First-principles data

Calculations on Mg2ZnF6 (Pnnm) with HSE06 yield a theoretical electronic band gap of 7.9 eV.